Calculated properties

CaAuAgIn (F-43m), neutral vacant calcium site (Va_Ca), 32-atom cell by optPBE-vdW => density of states within about 0.4 eV of the Fermi level 0.418 states/eV per atom
SrCuTeO6 (P312) by r2SCAN+D3(BJ) => density of states within about 0.4 eV of the Fermi level 0.285 states/eV per atom, spin polarisation near the Fermi level 92.31 %, largest spin moment on one atom 0.543 μB
ordered TiTa0.5Nb0.5Al6 (P4/mmm), mercury-for-aluminum substitution (Hg_Al) (next to 8 Al and 4 Nb), 2.08% Hg by HSE06 hybrid DFT => density of states within about 0.4 eV of the Fermi level 0.247 states/eV per atom
TaSn3S5Te3 (Pm) by rVV10 => density of states within about 0.4 eV of the Fermi level 0.305 states/eV per atom, shear modulus (Hill average) 13.31 GPa, Young's modulus (Hill average) 34.51 GPa, highest zone-centre vibration of the computed cell 359.6 cm⁻¹, Poisson's ratio (Hill average) 0.297